Computed values

crystal	symmetry	method	average electronic dielectric constant
Ba3SrSi2	Pmc21	r2SCAN	15.21
CuCd2InS4	I-42m	r2SCAN	7.19